When Mo2Re2H3 (space group Pbam) is calculated with DFT (r2SCAN), the magnetic moment per formula unit is 0.00 μB.
When MgZn2-type ZrOs2 is calculated with DFT (r2SCAN), the net moment per formula unit is 0.00 μB.